First-principles data

Calculations on Na$_{3}$BeAlSi$_{2}$O$_{8}$ (space group P2$_{1}$2$_{1}$2, no. 18) (at 600 K) with r2SCAN yield a phononic part of the thermal conductivity of 2.5 W/m-K, a phonon thermal conductivity of the isotopically pure crystal of 2.5 W/m-K, a lattice thermal conductivity at a grain size of 100 nm of 2.2 W/m-K, a phonon thermal diffusivity of 0.83 mm²/s, a C$_{V}$ of 3.05 MJ/(m³ K) and an anharmonic phonon line width in % of frequency (heat-capacity-weighted average) of 5.5.
Calculations on monoclinic NiPO4 (space group C2, monoclinic) with r2SCAN+U yield an EFG V$_{zz}$ (Ni) of 6.25 ×10²¹ V/m², an asymmetry parameter of the electric field gradient at Ni of 0.81, a Ni quadrupolar coupling constant C$_{Q}$ (absolute value) of 24.5 MHz, a Ni NQR frequency ν$_{NQR}$ (highest line) of 13.5 MHz, an EFG V$_{zz}$ (P) of 0.80 ×10²¹ V/m² and an asymmetry parameter of the electric field gradient at P of 0.89.
Calculations on the point defect O$_{\mathrm{F}}$ in BaZnPF (space group P4/nmm, no. 129) (in the growth that favours it most) with r2SCAN with HSE06 band edges yield a defect formation energy at mid-gap of 1.29 eV.
With r2SCAN+rVV10, we obtain for C$_{6}$H$_{14}$Cl$_{2}$FeNO$_{5}$ (space group P$\bar{1}$, no. 2) an average N Bader charge of -1.10 e, an average H Bader charge of 0.18 e, an average Fe Bader charge of 1.77 e, an average C Bader charge of 0.71 e, an average O Bader charge of -1.23 e and an average Cl Bader charge of -0.61 e.
Calculations on Ca$_{3}$Te$_{2}$S (space group P$\bar{3}$m1, no. 164) (at 300 K) with r2SCAN+rVV10 yield a cutoff frequency for 50% of the phonon heat transport in 100 nm grains of 67 cm-1 and a cutoff frequency for 90% of the phonon heat transport in 100 nm grains of 163 cm-1.
Calculations on EuAg$_{2}$InS$_{4}$ (space group I$\bar{4}$2m, no. 121) with r2SCAN yield an Ag 4d contribution to N(E$_{F}$) in states per eV per Ag atom of 0.23, a Eu 5d contribution to N(E$_{F}$) in states per eV per Eu atom of 0.077, a Eu 4f contribution to N(E$_{F}$) in states per eV per Eu atom of 4.24, an In 5s contribution to N(E$_{F}$) in states per eV per In atom of 0.012, an In 5p contribution to N(E$_{F}$) in states per eV per In atom of 0.028 and a S 3p contribution to N(E$_{F}$) in states per eV per S atom of 0.31.
Calculations on Fe(SeO$_{3}$)$_{2}$ (space group P2$_{1}$/c, no. 14) with r2SCAN+U yield an E$_{VBM}$ − E$_{VBM}$(opposite spin) of 0.47 eV and a width of the fully spin-polarized energy window above the CBM of 1.53 eV.
Calculations on KAuO2 (space group Pmmm) with HSE06 yield an optical permittivity ε$_{opt}$ of 4.00, a refractive index n of 2.00, an optical birefringence of 0.749, a normal-incidence reflectivity from ε$_{∞}$ of 0.111 and an electronic polarisability of 7.58 Å³ per formula unit.
Calculations on Y$_{2}$Au$_{3}$Sn$_{2}$ (space group R$\bar{3}$m, no. 166) with r2SCAN yield an average Y Bader charge of 1.74 e, an average Au Bader charge of -1.17 e and an average Sn Bader charge of 0.02 e.
With r2SCAN with spin–orbit coupling, we obtain for Li7AuN2 (space group Cmmm) a SOC-corrected r2SCAN band gap of 0.18 eV.
Calculations on BaSrAgGe$_{3}$ (space group Fmmm, no. 69) with r2SCAN yield an average Ba Bader charge of 1.27 e, an average Sr Bader charge of 1.40 e, an average Ag Bader charge of -0.47 e and an average Ge Bader charge of -0.73 e.
With r2SCAN, we obtain for V$_{4}$WRu (space group Cmmm, no. 65) a reflectance at a wavelength of 450 nm of 58 %, a reflectance at a wavelength of 550 nm of 64 %, a reflectance at a wavelength of 633 nm of 62 % and a reflectance at a wavelength of 650 nm of 61 %.
Calculations on Tl4CdI6 (space group P4/mnc) with r2SCAN+rVV10 shifted to the HSE06 gap yield a refractive index n (λ → ∞) of 2.50, an optical permittivity ε$_{opt}$ of 6.24, an index of refraction n for 589 nm light of 2.70, a long-wavelength birefringence of 0.021, a Δn(589 nm) of 0.027 and an E$_{onset}$ (direct absorption, α = 1/μm) of 3.15 eV.
With r2SCAN+rVV10, we obtain for Rb$_{2}$SrPuBr$_{8}$ (space group P2/m, no. 10) a Pu spin moment magnitude (with SOC) of 3.81 μ_B.
With TPSS, we obtain for CaYNO (space group P4/mmm, no. 123) a heat of formation of -2.39 eV atom⁻¹.
With r2SCAN, we obtain for PtTeO$_{4}$ (space group C2/c, no. 15) a heat of formation of -0.60 eV atom⁻¹.
With HSE06 with spin–orbit coupling, we obtain for mobile electrons in Sr$_{2}$Sc$_{2}$(B$_{2}$O$_{5}$)(BO$_{3}$)$_{2}$ (space group P$\bar{1}$, no. 2) (remark: The electrons are so heavy that they may hop rather than move in bands, which the calculation assumes) a thermopower at 600 K for a doping level of 1e+18 cm⁻³ of -799 uV/K, a thermopower at 600 K for a doping level of 1e+19 cm⁻³ of -600 uV/K, a thermopower at 600 K for a doping level of 1e+20 cm⁻³ of -402 uV/K and a thermopower at 600 K for a doping level of 1e+21 cm⁻³ of -207 uV/K.
With r2SCAN+U, scaled to measurement, we obtain for ordered Mg$_{0.75}$Zn$_{0.25}$O (space group Pmn2$_{1}$, no. 31) a Mn²⁺ emission energy (r2SCAN+U) of 2.42 eV.
With r2SCAN+rVV10, we obtain for HgAuF$_{5}$ (space group P$\bar{1}$, no. 2) an average electron effective mass of 0.47 m0.
Calculations on CsCrF$_{3}$ (space group I4/mcm, no. 140) with r2SCAN with spin–orbit coupling yield an anisotropy constant K of -0.40 MJ/m³ and a MAE of -0.21 meV per magnetic atom.
With r2SCAN, we obtain for Y2RuPtC (space group P4/mmm) an absorption cross section per particle volume (C$_{abs}$/V) for a small sphere immersed in water, 400 to 700 nm of 24 μm²/μm³ and an absorption cross section per particle volume (C$_{abs}$/V) for a small sphere immersed in water, 700 to 1350 nm of 6.8 μm²/μm³.
With r2SCAN, we obtain for ScGaO$_{3}$ (space group Pna2$_{1}$, no. 33) an optical permittivity ε$_{opt}$ of 4.00, a min ω$_{opt}$(Γ) of 96 cm-1 and a highest zone-centre phonon wavenumber with the longitudinal-optical (LO) correction of 787 cm-1.
With r2SCAN with HSE06 band edges, we obtain for the point defect Cl$_{\mathrm{O}}$ in La$_{3}$YO$_{6}$ (space group R$\bar{3}$, no. 148) (site 18f at 0.03 0.21 0.41) an emission FWHM at 300 K for hole capture in charge state 0 of 0.59 eV.
Calculations on VCrRhPt (space group I$\bar{4}$m2, no. 119) with r2SCAN yield a ρλ along the worst axis of 13.3 ×10⁻¹⁶ Ω m².
With r2SCAN+rVV10, we obtain for KMgScCl$_{6}$ (space group P$\bar{3}$1c, no. 163) a basal-plane hole effective mass of 6.2 m0 and an effective mass of holes in the c direction of 5.8 m0.
With optB88-vdW, we obtain for ScHI$_{2}$ (space group R3m, no. 160) a hole effective mass (harmonic mean over directions) of 0.981 m0.
With r2SCAN+rVV10, we obtain for Ni$_{4}$InSb (space group P$\bar{6}$m2, no. 187) a magnetic moment per atom of 0.00 μ_B/atom.
Calculations on LaPt$_{2}$Au$_{4}$ (space group I4/mmm, no. 139) with r2SCAN yield an average La Bader charge of 1.78 e, an average Pt Bader charge of -0.25 e and an average Au Bader charge of -0.32 e.
With r2SCAN, we obtain for CuZrTiS4 (space group Imma) a normalized first moment of the occupied S 3p projected density of states about E$_{F}$ of -4.18 eV.
Calculations on Na3MgIn3Cl8 (space group R-3m) with HSE06 yield a calculated min. direct gap of 3.48 eV and a calculated band gap including spin-orbit coupling of 3.06 eV.
Calculations on V$_{2}$O$_{5}$ (space group C2/m, no. 12) with r2SCAN+rVV10 yield a modulus of rigidity (G) of 39.7 GPa, a modulus of elasticity of 102 GPa, a Poisson's coefficient ν of 0.28, a density ρ of 3.50 g cm⁻³, a modulus of hydrostatic compression of 46.5 GPa and a universal elastic anisotropy index of 3.2. In the lab, V2O5 (Pmmn) shows a density of 3.4 g/cm³ (given as relative density) and a bulk modulus of 50 GPa.
With PBEsol, we obtain for InAl$_{3}$Ga$_{3}$P$_{4}$Sb$_{3}$ (space group Cm, no. 8) (-3% biaxial strain in the (001) plane) (remark: without LO-TO splitting) a top zone-centre optical mode of 444 cm-1.